DFT results

NaScTi2O6 (space group R3)
functional: HSE06
remark: without LO-TO splitting
ω_max(Γ): 830 cm^-1